DFT results

According to r²SCAN, Fe6ZnInN2 [No. 166] has a net magnetic moment of 0.32 μB per formula unit.
According to r²SCAN, CsUAuTe3 [No. 63] (remark: other calculations of this phase find no net moment) has a net magnetic moment of 2.00 μB per formula unit.
At the r²SCAN+rVV10 level, CuZnAsSe4 [No. 82] shows a net magnetic moment of 0.00 μB per formula unit.
At the r²SCAN+rVV10 level, Bi16O25 [I-42m] shows a net magnetic moment of 2.00 μB per formula unit.
According to r²SCAN, FePd3Sb2 [No. 187] has a net magnetic moment of 0.00 μB per formula unit.
At the r²SCAN+U level, Cs2NiCoO4 [No. 36] shows a net magnetic moment of 0.00 μB per formula unit.
At the PBEsol+U+SOC level, MnCdAl4O8 [No. 216] (remark: another spin order may be lower) shows a net magnetic moment of 5.00 μB per formula unit.
According to r²SCAN, Eu2O2(SO4) [C2/c] has a net magnetic moment of 12.00 μB per formula unit.
According to r²SCAN+rVV10, WMo2S6 [No. 63] has a net magnetic moment of 0.00 μB per formula unit.
According to r²SCAN, Mo9Ge [No. 83] has a net magnetic moment of 0.00 μB per formula unit.
At the r²SCAN level, CaAuIn [No. 62] shows a net magnetic moment of 0.00 μB per formula unit.
According to r²SCAN, In3N [No. 36] has a net magnetic moment of 0.00 μB per formula unit.
At the r²SCAN level, NiVO3 [No. 161] (remark: the magnetic order is undecided) shows a net magnetic moment of 0.00 μB per formula unit.
At the r²SCAN level, NaYPb [P63/mmc] shows a net magnetic moment of 0.00 μB per formula unit.
At the r²SCAN+U level, elpasolite K2NaFeF6 shows a net magnetic moment of 0.00 μB per formula unit.
At the r²SCAN level, RbZn2Sb2 [No. 164] shows a net magnetic moment of 0.00 μB per formula unit.
According to r²SCAN+U, Ni2TaBO6 [No. 62] has a net magnetic moment of 0.00 μB per formula unit.
At the r²SCAN+rVV10 level, Na3Al2H6F3 [No. 176] shows a net magnetic moment of 0.00 μB per formula unit.
According to PBEsol, iron platinum [No. 221] (remark: not the ground state) has a net magnetic moment of 3.4 μB per formula unit.
According to PBEsol, NaTa2In [P4/nmm] has a net magnetic moment of 0.00 μB per formula unit.
According to PBEsol, HfCrN2 [No. 123] (remark: another spin order may be lower) has a net magnetic moment of 2.81 μB per formula unit.
At the PBEsol+SOC level, Fe2CoB2 [No. 127] shows a net magnetic moment of 4.22 μB per formula unit.
According to r²SCAN, YCu2BS4 [No. 121] has a net magnetic moment of 0.00 μB per formula unit.
At the r²SCAN+rVV10 level, Na2LiSb [No. 194] shows a net magnetic moment of 0.00 μB per formula unit.
According to optPBE-vdW, Mn3Zn11 [No. 71] (remark: other calculations of this phase find no net moment) has a net magnetic moment of 7.92 μB per formula unit.
At the r²SCAN level, Co3CrO4(OH)4 [No. 19] shows a net magnetic moment of 0.00 μB per formula unit.
According to PBEsol+SOC, iron monoaluminide [No. 62] (remark: another spin order may be lower) has a net magnetic moment of 1.82 μB per formula unit.
According to r²SCAN+rVV10, Tl2Mn2InSe6 [No. 12] has a net magnetic moment of 7.02 μB per formula unit.
According to r²SCAN+U, AgCuO2 [C2] has a net magnetic moment of 0.00 μB per formula unit.
At the HSE06 level, KNbS2 [No. 194] shows a net magnetic moment of 0.00 μB per formula unit.
At the r²SCAN+rVV10 level, Li2Ga2TeS3 [No. 5] shows a net magnetic moment of 0.00 μB per formula unit.
At the r²SCAN level, MnFe2As3 [P63/mcm] shows a net magnetic moment of 0.00 μB per formula unit.